{"formula": "Mn2RhSi", "sg": "F-43m", "xc": "r2SCAN", "unscreened plasma energy of free electrons [eV]": 3.14, "lowest plasmon [eV]": 18.73, "sunlight absorbed by an opaque piece [%]": 48, "daylight through a 10 nm film [%]": 22, "mean interband ε2 from 800 to 2500 nm": 27}
{"formula": "SrNb4O6", "sg": "P4/mmm", "xc": "r2SCAN", "unscreened plasma energy of free electrons [eV]": 3.06, "least unscreened plasma energy over polarisations [eV]": 0.62, "lowest plasmon [eV]": 13.32, "sunlight absorbed by an opaque piece [%]": 55, "daylight through a 10 nm film [%]": 40, "width of hyperbolic range [eV]": 0.10}
{"formula": "LaPd4In2Sn", "sg": "R-3m", "xc": "r2SCAN", "unscreened plasma energy of free electrons [eV]": 5.26, "least unscreened plasma energy over polarisations [eV]": 4.06, "lowest plasmon [eV]": 11.67, "plasmonic quality −ε1/ε2 at 633 nm": 0.85, "sunlight absorbed by an opaque piece [%]": 34, "daylight through a 10 nm film [%]": 44}
{"formula": "Pd3Se2", "sg": "Cmcm", "xc": "r2SCAN", "unscreened plasma energy of free electrons [eV]": 4.62, "least unscreened plasma energy over polarisations [eV]": 3.10, "lowest plasmon [eV]": 17.33, "plasmonic quality −ε1/ε2 at 633 nm": 0.86, "sunlight absorbed by an opaque piece [%]": 34, "daylight through a 10 nm film [%]": 37}
{"formula": "Ba2AlSbAs", "sg": "P21/m", "xc": "r²SCAN+rVV10", "unscreened plasma energy of free electrons [eV]": 2.27, "least unscreened plasma energy over polarisations [eV]": 0.97, "lowest plasmon [eV]": 10.94, "sunlight absorbed by an opaque piece [%]": 68, "daylight through a 10 nm film [%]": 52, "width of hyperbolic range [eV]": 0.53}
{"formula": "Mg8Ni2In", "sg": "C2/m", "xc": "r2SCAN", "unscreened plasma energy of free electrons [eV]": 4.99, "least unscreened plasma energy over polarisations [eV]": 4.14, "lowest plasmon [eV]": 11.91, "plasmonic quality −ε1/ε2 at 633 nm": 0.66, "sunlight absorbed by an opaque piece [%]": 27, "daylight through a 10 nm film [%]": 17}
{"formula": "ZrNi4P2", "sg": "P42/mnm", "xc": "r2SCAN", "unscreened plasma energy of free electrons [eV]": 3.31, "least unscreened plasma energy over polarisations [eV]": 3.17, "plasmonic quality −ε1/ε2 at 633 nm": 0.04, "sunlight absorbed by an opaque piece [%]": 44, "daylight through a 10 nm film [%]": 34, "mean interband ε2 from 800 to 2500 nm": 40}
{"formula": "CuGa2Te4", "sg": "P-42m", "xc": "r²SCAN+rVV10", "unscreened plasma energy of free electrons [eV]": 2.85, "least unscreened plasma energy over polarisations [eV]": 2.23, "lowest plasmon [eV]": 15.87, "sunlight absorbed by an opaque piece [%]": 68, "daylight through a 10 nm film [%]": 63, "width of hyperbolic range [eV]": 0.20}
{"formula": "CaPt2AuO6", "sg": "Cmmm", "xc": "r2SCAN", "unscreened plasma energy of free electrons [eV]": 2.39, "least unscreened plasma energy over polarisations [eV]": 1.20, "lowest plasmon [eV]": 1.09, "width of clear window above plasmon [eV]": 0.38, "sunlight absorbed by an opaque piece [%]": 72, "daylight through a 10 nm film [%]": 65}
{"formula": "SrPd6As2", "sg": "P4/mmm", "xc": "r2SCAN", "unscreened plasma energy of free electrons [eV]": 4.05, "least unscreened plasma energy over polarisations [eV]": 3.97, "plasmonic quality −ε1/ε2 at 633 nm": 0.31, "sunlight absorbed by an opaque piece [%]": 38, "daylight through a 10 nm film [%]": 28, "width of hyperbolic range [eV]": 0.00}
{"formula": "Rh3CuB2", "sg": "Ibam", "xc": "r2SCAN", "unscreened plasma energy of free electrons [eV]": 4.52, "least unscreened plasma energy over polarisations [eV]": 3.98, "lowest plasmon [eV]": 18.28, "plasmonic quality −ε1/ε2 at 633 nm": 0.18, "sunlight absorbed by an opaque piece [%]": 41, "daylight through a 10 nm film [%]": 28}
{"formula": "HfNbSi", "sg": "P4/nmm", "xc": "r2SCAN", "unscreened plasma energy of free electrons [eV]": 4.43, "least unscreened plasma energy over polarisations [eV]": 3.26, "lowest plasmon [eV]": 18.34, "sunlight absorbed by an opaque piece [%]": 43, "daylight through a 10 nm film [%]": 23, "width of hyperbolic range [eV]": 0.00}
{"formula": "HfIrAu", "sg": "I4mm", "xc": "r2SCAN", "unscreened plasma energy of free electrons [eV]": 2.79, "least unscreened plasma energy over polarisations [eV]": 2.25, "lowest plasmon [eV]": 11.74, "sunlight absorbed by an opaque piece [%]": 52, "daylight through a 10 nm film [%]": 33, "width of hyperbolic range [eV]": 0.00}
{"formula": "Ag2Al13", "sg": "P-1", "xc": "r2SCAN", "unscreened plasma energy of free electrons [eV]": 8.39, "least unscreened plasma energy over polarisations [eV]": 7.62, "lowest plasmon [eV]": 15.57, "plasmonic quality −ε1/ε2 at 633 nm": 1.2, "sunlight absorbed by an opaque piece [%]": 13, "daylight through a 10 nm film [%]": 9}
{"formula": "Mg3Ag4In", "sg": "R-3m", "xc": "r2SCAN", "unscreened plasma energy of free electrons [eV]": 7.74, "least unscreened plasma energy over polarisations [eV]": 7.47, "lowest plasmon [eV]": 8.76, "plasmonic quality −ε1/ε2 at 633 nm": 0.32, "sunlight absorbed by an opaque piece [%]": 24, "daylight through a 10 nm film [%]": 16}
{"formula": "Sc6As2PSe3", "sg": "C2/m", "xc": "r2SCAN", "unscreened plasma energy of free electrons [eV]": 3.77, "least unscreened plasma energy over polarisations [eV]": 3.11, "lowest plasmon [eV]": 1.44, "width of clear window above plasmon [eV]": 0.00, "sunlight absorbed by an opaque piece [%]": 59, "daylight through a 10 nm film [%]": 53}
{"formula": "CoZn4", "sg": "I4/mmm", "xc": "r2SCAN", "unscreened plasma energy of free electrons [eV]": 5.77, "least unscreened plasma energy over polarisations [eV]": 4.19, "lowest plasmon [eV]": 13.13, "plasmonic quality −ε1/ε2 at 633 nm": 0.20, "sunlight absorbed by an opaque piece [%]": 33, "daylight through a 10 nm film [%]": 17}
{"formula": "Ca2IrB10", "sg": "Pbam", "xc": "r2SCAN", "unscreened plasma energy of free electrons [eV]": 2.96, "least unscreened plasma energy over polarisations [eV]": 2.31, "lowest plasmon [eV]": 18.05, "sunlight absorbed by an opaque piece [%]": 63, "daylight through a 10 nm film [%]": 39, "width of hyperbolic range [eV]": 0.00}
{"formula": "Pd8Cu2Sb", "sg": "C2/m", "xc": "r2SCAN", "unscreened plasma energy of free electrons [eV]": 3.96, "least unscreened plasma energy over polarisations [eV]": 3.47, "plasmonic quality −ε1/ε2 at 633 nm": 0.44, "sunlight absorbed by an opaque piece [%]": 34, "daylight through a 10 nm film [%]": 24, "width of hyperbolic range [eV]": 0.00}
{"formula": "Sr2IrAuC", "sg": "P4/mmm", "xc": "r2SCAN", "unscreened plasma energy of free electrons [eV]": 4.43, "least unscreened plasma energy over polarisations [eV]": 2.30, "lowest plasmon [eV]": 12.85, "sunlight absorbed by an opaque piece [%]": 51, "daylight through a 10 nm film [%]": 37, "width of hyperbolic range [eV]": 0.58}
{"formula": "AmOBr", "sg": "P4/nmm", "xc": "r2SCAN", "unscreened plasma energy of free electrons [eV]": 0.52, "least unscreened plasma energy over polarisations [eV]": 0.03, "lowest plasmon [eV]": 13.74, "sunlight absorbed by an opaque piece [%]": 87, "daylight through a 10 nm film [%]": 94, "width of hyperbolic range [eV]": 0.00}
{"formula": "Sc2MgZn3", "sg": "P4/mmm", "xc": "r2SCAN", "unscreened plasma energy of free electrons [eV]": 4.36, "least unscreened plasma energy over polarisations [eV]": 4.28, "lowest plasmon [eV]": 13.24, "plasmonic quality −ε1/ε2 at 633 nm": 0.27, "sunlight absorbed by an opaque piece [%]": 39, "daylight through a 10 nm film [%]": 25}
{"formula": "Ni4Pt5", "sg": "I4/mmm", "xc": "r2SCAN", "unscreened plasma energy of free electrons [eV]": 5.47, "least unscreened plasma energy over polarisations [eV]": 5.28, "plasmonic quality −ε1/ε2 at 633 nm": 0.84, "sunlight absorbed by an opaque piece [%]": 26, "daylight through a 10 nm film [%]": 20, "width of hyperbolic range [eV]": 0.00}
{"formula": "Y4PtPSe2", "sg": "P2/m", "xc": "r2SCAN", "unscreened plasma energy of free electrons [eV]": 2.76, "least unscreened plasma energy over polarisations [eV]": 2.29, "lowest plasmon [eV]": 15.67, "sunlight absorbed by an opaque piece [%]": 60, "daylight through a 10 nm film [%]": 65, "width of hyperbolic range [eV]": 0.00}